Computed values

Formula	Space group	Theory	Cell volume V [Å³]	Number of formula units Z	Volume per atom [Å³]
MnHf2O3	P-62c	HSE06	146.1	2	12.18